Calculated properties

| Crystal | Symmetry | Case | Functional | Remark | Result | expt. |
|---|---|---|---|---|---|---|
| triclinic C16H12O2S | P-1, no. 2 | - | r²SCAN+rVV10 | - | average Bader volume of C 11.0 Å³; average Bader volume of H 6.4 Å³; average Bader volume of O 18.1 Å³; average Bader volume of S 7.0 Å³ | - |
| monoclinic Cs2BaCo2O6 | C2/m, no. 12 | - | r²SCAN+U shifted to the HSE06 gap | - | theoretical absorption edge offset above Eg 0.09 eV; optical absorption coefficient for vertical transitions at a wavelength of 589 nm 0.00 per μm; η_max of an ideal 0.5 μm thick solar cell (direct transitions only) 7.6 % | - |
| trigonal Bi4SnSe7 | P-3m1, no. 164 | - | hybrid DFT (HSE06) | - | theoretical lowest direct bandgap 0.74 eV; theoretical band gap including spin-orbit coupling 0.12 eV; theoretical Eg^dir (with SOC) 0.12 eV | - |
| diamond cubic Si | Fd-3m | Bi on Si's site next to Te on Si's site | DFT (r2SCAN) | - | (3+/+) charge transition level above the VBM -0.10 eV; (+/0) charge transition level above the VBM 0.71 eV | - |
| rhombohedral MgMnC2O6 | R-3, no. 148 | manganese-site iron, site fraction 1/4 | DFT (r2SCAN) | doubtful: the run may have ended in a false, metastable or unconverged electronic or spin state | substitution energy 1.9 eV | - |
| Fe2Ni5Rh | Pbam | - | DFT (r2SCAN) | - | formation energy from the elements -0.1 eV/atom | - |
| BaNiB2O5 | P1 | - | r²SCAN+U | - | formation energy from the elements -2.5 eV/atom | - |
| monoclinic RhPt5Ge2 | Cm, no. 8 | - | DFT (r2SCAN) | - | theoretical electronic band gap 0.0 eV | - |
| HgCdTe2 | Pbam | - | DFT (r2SCAN) | - | average volume per atom 35 A^3/atom | - |
| orthorhombic CsHgAuSe2 | Cmme, no. 67 | - | r²SCAN+rVV10 | - | per-atom electron population of the occupied Cs(5p) states 6.0; occupied Cs 5p band center relative to the valence band maximum -8.64 eV; per-atom electron population of the occupied Hg(5d) states 10; occupied Hg 5d band center relative to the valence band maximum -6.63 eV; per-atom electron population of the occupied Au(5d) states 9.6; occupied Au 5d band center relative to the valence band maximum -3.09 eV | - |
| orthorhombic C14H12InN5O8 | Aea2, no. 41 | neutral vacant nitrogen site, 8b lattice site, (x, y, z) = (0.18, 0.04, 0.19), N-rich chemical potential limit | r²SCAN+rVV10 | - | unrelaxed formation energy E_f 3.59 eV; change in total magnetic moment 1 Bohr magnetons | - |
| cubic TaRhNi4 | F-43m, no. 216 | +1.5% equibiaxial strain in (001), other strain components zero | SevenNet-0 (machine-learned potential) | - | lowest zone-center optical phonon frequency (negative if imaginary) -34.24 1/cm | - |
| orthorhombic MnCoB2 (010) | Pmc2_1, no. 26 | 4.0 Å thick film | hybrid DFT (HSE06) | - | magnetic moment per atom 1.0 μ_B/atom | - |
| tetragonal CePu4O10 | I4/mmm, no. 139 | - | DFT (r2SCAN) | - | formation energy from the elements -3.6 eV/atom | - |
| monoclinic K2Dy2NpSe6 | C2/m, no. 12 | - | r²SCAN+rVV10 | - | electron effective mass 4.70 m0 | - |
| Li6O(AsO4)Br | F-43m | - | DFT (r2SCAN) | - | per-atom electron population of the occupied Br(4p) states 5.7; occupied Br 4p band center relative to the valence band maximum -1.14 eV | - |
| Fm-3m TaC(100) on Pnma NiSi(111) | - | - | r²SCAN+rVV10 | - | W_sep 2.49 J m-2; smallest cross-interface atomic separation 1.89 angstrom; work function of the film minus that of the substrate -1.13 eV | - |
| orthorhombic Ta2Sb2S7 | Imm2, no. 44 | vacant tantalum site, 2a site at x = 0, y = 0, z = 0, growth conditions giving the lowest defect formation energy | r²SCAN+rVV10 with HSE06 band edges | further charges may be stable | energy of formation for net charge +1 with the electron chemical potential at the VBM 1.00 eV; energy of formation for net charge -1 with the electron chemical potential at the VBM 1.67 eV; energy of formation for net charge -3 with the electron chemical potential at the VBM 2.67 eV | - |
| Mg3Ir2Cu | Cmmm | (100) surface, 6.4 Å film | DFT-LDA | - | vacuum work function 4.1 eV | - |
| YAcF6 | P42/m | - | r²SCAN shifted to the HSE06 gap | - | long-wavelength refractive index 1.54; ε∞ 2.37; index of refraction at 589 nm 1.55; birefringence in the long-wavelength limit 0.003; birefringence at 589 nm 0.003; constringence 97 | - |
| monoclinic Pt6Si5 | P2_1/m, no. 11 | - | DFT (PBEsol) | - | maximum phonon energy 59 meV | - |
| orthorhombic perovskite calcium manganese oxide | - | - | r²SCAN+U | - | largest atomic magnetic moment 2.53 Bohr magnetons; saturation magnetisation μ_0M_s 0.00 T; E(lowest non-FM order) − E(FM) -20 meV per magnetic atom | ordered moment = 2.75 μB (orthorhombic perovskite, for Mn) |
| triclinic C14H16NiO2P2Se4 | P-1, no. 2 | - | r²SCAN+rVV10 | - | theoretical electronic band gap 1.4 eV | - |
| cubic Ti6Co16Si7 | Fm-3m, no. 225 | - | DFT (r2SCAN) | - | intraband plasma frequency 1.79 eV; vF,rms 1.69 ×10⁵ m/s; ρ0 × λ 27.7 ×10⁻¹⁶ Ω m² | - |